Computed values

- GdTc2P2 in I4/mmm: DFT (r2SCAN) ε2^inter(3 eV) 13, ε2^inter(5 eV) 9.9